Calculated properties

crystal	method	remark	result
PdSn₃-based alloy with site fractions of 2/8 Zn on the Pd sublattice and 10/24 Al on the Sn sublattice	r2SCAN meta-GGA	it fails the test of stability	relative formation volume ΔVf/V_elements -1.56 %; formation enthalpy -0.2409 eV/atom; energy above competing phases 0.1389 eV/atom
Au₄Al-based alloy with site fractions of 8/16 Pd on the Au sublattice and 1/4 Pb on the Al sublattice	r2SCAN meta-GGA	it fails the test of stability	relative formation volume ΔVf/V_elements -3.12 %; formation enthalpy -0.3411 eV/atom; energy above competing phases 0.0827 eV/atom
PtGa2 with Sb on 6 of 14 Ga sites	r2SCAN meta-GGA	it fails the test of stability	relative formation volume ΔVf/V_elements -6.90 %; formation enthalpy -0.4800 eV/atom; energy above competing phases 0.1073 eV/atom
CoZn₁₃	r2SCAN meta-GGA	-	relative formation volume ΔVf/V_elements -2.44 %; formation enthalpy -65.9 kJ/mol; energy above competing phases -22 kJ/mol; modulus of elasticity 124 GPa; bulk modulus B 103 GPa; shear modulus 47 GPa